Computed values

Task: estimate the PBE+U result for Rb4Mn2O5 (C2/c).
Answer: unit cell volume 931.0 Å³ and number of atoms in the cell 44

Task: estimate the PBEsol result for Ga3InAlN5 (Cm).
Answer: volume of the unit cell 197.8 Å³, number of formula units Z 2 and volume per atom 9.889 Å³